Computed values

## aluminum monosulfide [C2/m]
r²SCAN+D3(BJ) results
remark: doubtful
c: 9.543 Å
conventional unit-cell parameter β: 107.1 deg

## ZrAu₂ [I4/mmm]
r²SCAN results
c: 8.822 Å
experimental value: a = 3.544, c = 8.732 Å (MoSi2 type)

## PdSnF6 [R-3], +1.5% biaxial strain in the (0001) plane
r²SCAN results
c: 14.45 Å
density: 4.711 g/cc
mean distance to the closest neighbouring atom: 2.003 Å
shortest bond length from Pd to its first coordination sphere: 2.147 Å
first-shell Pd bond distance (max.): 2.147 Å
εzz (z normal to the (0001) plane): -0.879 %
experimental value: unstrained PdSnF6 (LiSbF6 type, R-3): c = 14.64 Å